First-principles data

HSE06 gives Ba2Ag (space group I4/mcm) a lowest zone-center optical phonon frequency (negative if imaginary) of 17.39 1/cm.